{"compound": "TaIr4Al5", "space_group": "P4/mmm, tetragonal", "method": "r2SCAN", "bare conduction-electron plasma energy E_p [eV]": 4.04, "lowest unscreened intraband plasma energy over electric-field directions [eV]": 3.87, "ħω of the lowest plasmon [eV]": 23.11, "plasmonic quality factor −ε_1/ε_2 at 633 nm": 0.08, "solar absorptance α_s (opaque) [%]": 45, "T_lum (film thickness 10 nm) [%]": 27}
{"compound": "Sc4RhIr2Ga", "space_group": "R-3m, rhombohedral", "method": "r2SCAN", "bare conduction-electron plasma energy E_p [eV]": 4.28, "lowest unscreened intraband plasma energy over electric-field directions [eV]": 3.98, "ħω of the lowest plasmon [eV]": 13.60, "plasmonic quality factor −ε_1/ε_2 at 633 nm": 0.41, "solar absorptance α_s (opaque) [%]": 41, "T_lum (film thickness 10 nm) [%]": 44}
{"compound": "ScNiPt2", "space_group": "I4/mmm", "method": "r2SCAN", "bare conduction-electron plasma energy E_p [eV]": 4.50, "ħω of the lowest plasmon [eV]": 11.89, "solar absorptance α_s (opaque) [%]": 43, "T_lum (film thickness 10 nm) [%]": 18, "average interband ε₂ between 800 and 2500 nm": 27}
{"compound": "NaTl", "space_group": "P63/mmc", "method": "r2SCAN", "bare conduction-electron plasma energy E_p [eV]": 2.18, "lowest unscreened intraband plasma energy over electric-field directions [eV]": 0.95, "ħω of the lowest plasmon [eV]": 9.29, "plasmonic quality factor −ε_1/ε_2 at 633 nm": 0.80, "solar absorptance α_s (opaque) [%]": 36, "T_lum (film thickness 10 nm) [%]": 30}
{"compound": "CaY3Rh8", "space_group": "R3m, rhombohedral", "method": "r2SCAN", "bare conduction-electron plasma energy E_p [eV]": 4.11, "lowest unscreened intraband plasma energy over electric-field directions [eV]": 4.01, "ħω of the lowest plasmon [eV]": 9.81, "plasmonic quality factor −ε_1/ε_2 at 633 nm": 0.74, "solar absorptance α_s (opaque) [%]": 33, "T_lum (film thickness 10 nm) [%]": 23}
{"compound": "MgTi3Ir4", "space_group": "R-3m, rhombohedral", "method": "r2SCAN", "bare conduction-electron plasma energy E_p [eV]": 3.36, "lowest unscreened intraband plasma energy over electric-field directions [eV]": 3.28, "ħω of the lowest plasmon [eV]": 13.11, "solar absorptance α_s (opaque) [%]": 46, "T_lum (film thickness 10 nm) [%]": 21, "width of the hyperbolic frequency range [eV]": 0.00}
{"compound": "Ba2Pd3AgGe4", "space_group": "P-4m2, tetragonal", "method": "r2SCAN", "bare conduction-electron plasma energy E_p [eV]": 4.32, "lowest unscreened intraband plasma energy over electric-field directions [eV]": 2.90, "ħω of the lowest plasmon [eV]": 11.96, "plasmonic quality factor −ε_1/ε_2 at 633 nm": 0.85, "solar absorptance α_s (opaque) [%]": 36, "T_lum (film thickness 10 nm) [%]": 43}
{"compound": "La3Ir2Pt2Si4", "space_group": "Immm, orthorhombic", "method": "r2SCAN", "bare conduction-electron plasma energy E_p [eV]": 2.85, "lowest unscreened intraband plasma energy over electric-field directions [eV]": 2.37, "ħω of the lowest plasmon [eV]": 15.00, "solar absorptance α_s (opaque) [%]": 51, "T_lum (film thickness 10 nm) [%]": 36, "width of the hyperbolic frequency range [eV]": 0.00}
{"compound": "Hg2Tl7", "space_group": "P-3m1, trigonal", "method": "r2SCAN", "bare conduction-electron plasma energy E_p [eV]": 5.68, "lowest unscreened intraband plasma energy over electric-field directions [eV]": 5.59, "ħω of the lowest plasmon [eV]": 9.74, "plasmonic quality factor −ε_1/ε_2 at 633 nm": 1.3, "solar absorptance α_s (opaque) [%]": 21, "T_lum (film thickness 10 nm) [%]": 27}
{"compound": "Sc2RhGa", "space_group": "P4/mmm, tetragonal", "method": "r2SCAN", "bare conduction-electron plasma energy E_p [eV]": 4.69, "lowest unscreened intraband plasma energy over electric-field directions [eV]": 4.61, "ħω of the lowest plasmon [eV]": 13.62, "plasmonic quality factor −ε_1/ε_2 at 633 nm": 0.02, "solar absorptance α_s (opaque) [%]": 45, "T_lum (film thickness 10 nm) [%]": 28}
{"compound": "Y4Ir2InGe4", "space_group": "C2/m, monoclinic", "method": "r2SCAN", "bare conduction-electron plasma energy E_p [eV]": 2.40, "lowest unscreened intraband plasma energy over electric-field directions [eV]": 2.10, "ħω of the lowest plasmon [eV]": 15.42, "solar absorptance α_s (opaque) [%]": 49, "T_lum (film thickness 10 nm) [%]": 24, "width of the hyperbolic frequency range [eV]": 0.00}
{"compound": "Hf2AuC", "space_group": "R-3m", "method": "r2SCAN", "bare conduction-electron plasma energy E_p [eV]": 4.01, "lowest unscreened intraband plasma energy over electric-field directions [eV]": 2.73, "ħω of the lowest plasmon [eV]": 12.75, "plasmonic quality factor −ε_1/ε_2 at 633 nm": 0.37, "solar absorptance α_s (opaque) [%]": 46, "T_lum (film thickness 10 nm) [%]": 40}